NaPbClF2 (space group Cmcm); r2SCAN; electrons per atom (filled shells, F 2p) 5.7; band centre from the valence band top (filled shells, F 2p) -2.99 eV
K7PaP4 (space group Pmn21); r²SCAN+rVV10; electrons per atom (filled shells, K 3p) 6.0; band centre from the valence band top (filled shells, K 3p) -14.32 eV; electrons per atom (filled shells, Pa 6d) 3.3; electrons per atom (filled shells, Pa 5f) 1.5; band centre from the valence band top (filled shells, Pa 5f) -0.55 eV; electrons per atom (filled shells, P 3p) 4.3
BiTiBO5 (space group C2/c); r2SCAN; electrons per atom (filled shells, B 2p) 1.0; band centre from the valence band top (filled shells, B 2p) -5.51 eV; electrons per atom (filled shells, O 2p) 4.9; band centre from the valence band top (filled shells, O 2p) -3.34 eV
BaTiTeO6 (space group P312); r2SCAN; electrons per atom (filled shells, Te 5p) 1.2; band centre from the valence band top (filled shells, Te 5p) -4.75 eV; electrons per atom (filled shells, O 2p) 5.0; band centre from the valence band top (filled shells, O 2p) -1.84 eV
NiTeO4 (space group Imma); r²SCAN+U; electrons per atom (filled shells, O 2p) 5.0; band centre from the valence band top (filled shells, O 2p) -3.29 eV
CsK2Cd2Cl7 (space group I4/mmm); r²SCAN+rVV10; electrons per atom (filled shells, Cs 5p) 6.0; band centre from the valence band top (filled shells, Cs 5p) -5.95 eV; electrons per atom (filled shells, K 3p) 6.0; band centre from the valence band top (filled shells, K 3p) -11.55 eV; electrons per atom (filled shells, Cd 4d) 10; band centre from the valence band top (filled shells, Cd 4d) -6.61 eV
TiCoPtZn (space group F-43m); r2SCAN; electrons per atom (filled shells, Ti 3d) 3.0; band centre from the Fermi level (filled shells, Ti 3d) -2.49 eV; electrons per atom (filled shells, Co 3d) 7.9; band centre from the Fermi level (filled shells, Co 3d) -2.21 eV; electrons per atom (filled shells, Pt 5d) 9.0; band centre from the Fermi level (filled shells, Pt 5d) -4.24 eV
HoScO3 (space group Pnma); r2SCAN; electrons per atom (filled shells, Ho 5d) 1.2; band centre from the valence band top (filled shells, Ho 5d) -2.29 eV; electrons per atom (filled shells, Sc 3d) 1.2; band centre from the valence band top (filled shells, Sc 3d) -2.30 eV; electrons per atom (filled shells, O 2p) 5.0; band centre from the valence band top (filled shells, O 2p) -1.68 eV
MgZn2SeO6 (space group C2/c); r2SCAN; electrons per atom (filled shells, Zn 3d) 9.9; band centre from the valence band top (filled shells, Zn 3d) -4.27 eV; electrons per atom (filled shells, Se 4p) 1.4; band centre from the valence band top (filled shells, Se 4p) -6.49 eV; electrons per atom (filled shells, O 2p) 5.2; band centre from the valence band top (filled shells, O 2p) -2.60 eV
SrLaMnO4 (space group I4mm); r²SCAN+U; electrons per atom (filled shells, La 5d) 1.2; band centre from the Fermi level (filled shells, La 5d) -3.88 eV; electrons per atom (filled shells, La 4f) 0.2; band centre from the Fermi level (filled shells, La 4f) -3.08 eV; electrons per atom (filled shells, Mn 3d) 4.9; band centre from the Fermi level (filled shells, Mn 3d) -4.33 eV
La2CuPtO6 (space group P21/m); r²SCAN+U; electrons per atom (filled shells, Pt 5d) 7.6; band centre from the valence band top (filled shells, Pt 5d) -3.76 eV; electrons per atom (filled shells, O 2p) 4.9; band centre from the valence band top (filled shells, O 2p) -3.05 eV
CoRhIrPt (space group P4mm); r2SCAN; electrons per atom (filled shells, Co 3d) 7.6; band centre from the Fermi level (filled shells, Co 3d) -2.71 eV; electrons per atom (filled shells, Rh 4d) 8.2; band centre from the Fermi level (filled shells, Rh 4d) -3.09 eV; electrons per atom (filled shells, Ir 5d) 7.9; band centre from the Fermi level (filled shells, Ir 5d) -3.72 eV
Heusler Pd2HfAl (space group Fm-3m); r2SCAN; electrons per atom (filled shells, Pd 4d) 9.2; band centre from the Fermi level (filled shells, Pd 4d) -3.98 eV; electrons per atom (filled shells, Hf 5d) 2.9; band centre from the Fermi level (filled shells, Hf 5d) -3.19 eV; electrons per atom (filled shells, Al 3p) 2.4; band centre from the Fermi level (filled shells, Al 3p) -3.31 eV
Ba4Se3Cl (space group I4/mmm); r²SCAN+rVV10; electrons per atom (filled shells, Ba 5p) 6.0; band centre from the Fermi level (filled shells, Ba 5p) -14.79 eV; electrons per atom (filled shells, Se 4p) 5.4; band centre from the Fermi level (filled shells, Se 4p) -3.73 eV; electrons per atom (filled shells, Cl 3p) 5.8; band centre from the Fermi level (filled shells, Cl 3p) -6.73 eV
GaAsO4·H2O (space group C2/c); r2SCAN; electrons per atom (filled shells, As 4s) 0.5; band centre from the valence band top (filled shells, As 4s) -8.51 eV; electrons per atom (filled shells, As 4p) 1.2; band centre from the valence band top (filled shells, As 4p) -4.56 eV; electrons per atom (filled shells, O 2p) 4.9; band centre from the valence band top (filled shells, O 2p) -2.77 eV
ZrSbSe4 (space group C2/m); r²SCAN+rVV10; electrons per atom (filled shells, Zr 4d) 2.6; electrons per atom (filled shells, Sb 5s) 1.7; band centre from the Fermi level (filled shells, Sb 5s) -9.23 eV; electrons per atom (filled shells, Sb 5p) 2.5; electrons per atom (filled shells, Se 4p) 4.5; band centre from the Fermi level (filled shells, Se 4p) -2.51 eV